First-principles data

Al₂Ga₃Mg (#65) by r²SCAN => unscreened plasma energy of free electrons 10.46 eV, least unscreened plasma energy over polarisations 10.10 eV, lowest plasmon 14.21 eV, plasmonic quality −ε1/ε2 at 633 nm 1.5, sunlight absorbed by an opaque piece 11 %, daylight through a 10 nm film 8 %
Sr3Sc2O6 (R-3c) by r2SCAN+rVV10 => density 4.81 g/cm³, energy above competing phases 26 meV/atom, cohesive energy 6.29 eV/atom
Co₂Ti₃Zn (#123) by PET-OMat-S (machine-learned potential) => lowest optical phonon at the zone centre (negative if imaginary) 85.38 cm⁻¹
Cu₃Mn (#221) by SevenNet-l3i5 (machine-learned potential) (remark: not the ground state) => formation energy 0.10 eV per atom